Simulation summary

* hexagonal SrLiP (space group P6_3/mmc, #194), evaluated at temperature T = 600 K: r2SCAN meta-GGA frequency at 50% cumulative lattice thermal conductivity 64 cm-1, frequency at 90% cumulative lattice thermal conductivity 191 cm-1
* monoclinic BiSmO4 (space group C2/c, #15): r2SCAN meta-GGA density of states effective mass for electrons 0.38 m_e, 300 K effective density of conduction-band states N_C 5.8e+18 cm^-3, spacing of the two lowest CBs 1.29 eV, m_h* 3.9 m_e, hole DOS mass m_dh 4.0 m_e, valence band effective density of states N_v at 300 K 2e+20 cm^-3
* rhombohedral ordered In0.2Al0.8As0.8Sb0.2 (space group R3m, #160), under biaxial strain of +1% in the (0001) plane: GFN1-xTB (tight binding) energy difference ΔE with respect to the unstrained lattice 1.374 meV/atom, direction-averaged in-plane stress σ_ip (positive for tension) 0.973 GPa
* C13H13F3N2O2 (space group P-1): r2SCAN+rVV10 density of states effective mass for electrons 18 m_e, 300 K effective density of conduction-band states N_C 1.9e+21 cm^-3, spacing of the two lowest CBs 0.00 eV, m_h* 26 m_e, hole DOS mass m_dh 14 m_e, valence band effective density of states N_v at 300 K 1.3e+21 cm^-3
* KVN2 (space group R3): r2SCAN meta-GGA modulus of rigidity (G) 20 GPa, E-modulus 53 GPa
* trigonal Cs3Br2I (space group P-3m1, #164), at the lattice parameters of Cs3Cl2I: GGA-PBEsol calculated energy band gap 4.05 eV
* tetragonal Ga4Ru5Nb (space group P4/mmm, #123): r2SCAN meta-GGA DOS at E_F 0.57 per eV per atom
* zircon-type thulium vanadate: r2SCAN shifted to the HSE06 gap (remark: 4f levels left out) photon energy at which the direct absorption coefficient reaches 1 μm⁻¹ 4.84 eV, calculated absorption onset energy minus bandgap 0.37 eV, photon energy at which the direct absorption coefficient reaches 10 μm⁻¹ 5.23 eV, α at 589 nm (direct transitions only) 0.00 per μm, photovoltaic efficiency limit of a 0.5 μm film from direct optical transitions 0.0 %